Simulation summary

DFT-r2SCAN gives the neodymium iridium silicide NdIrSi in I4_1md (remark: 4f moments left out) a net moment of 0.00 μB/formula unit.
DFT-r2SCAN gives the nickel cobalt oxide Ni2Co3O8 in R-3m a net moment of 1.00 μB/formula unit.
DFT (LDA) predicts that the lithium nickel silicide LiNi3Si in R3m has a net moment of 0.00 μB/formula unit.
DFT-r2SCAN gives CoSb3 (cobalt triantimonide) in Im-3 a net moment of 0.00 μB/formula unit.
DFT-r2SCAN predicts that the yttrium copper sulfide Y2CuS in Cmcm has a net moment of 0.00 μB/formula unit.
DFT-r2SCAN gives the gadolinium ytterbium thallium nitride Gd3Yb3Tl2N in R3m a net moment of 0.00 μB/formula unit.
DFT-r2SCAN predicts that the Zr-Fe-Al compound Zr4FeAl3 in P1 has a net moment of 0.00 μB/formula unit.
DFT-r2SCAN gives the Au-Sn compound Au3Sn4 in R-3m a net moment of 0.00 μB/formula unit.
DFT-r2SCAN gives the hafnium silicide HfSi6 in Pmma a net moment of 0.00 μB/formula unit.
DFT-HSE06 predicts that USb2 (uranium diantimonide) in P4/nmm (remark: not the ground state) has a net moment of 2.03 μB/formula unit.
r2SCAN+rVV10 gives Tl3NpSb2Se6 in C2/m a net moment of 0.00 μB/formula unit.
r2SCAN+rVV10 predicts that Cs2C2O4 in Pbam has a net moment of 0.00 μB/formula unit.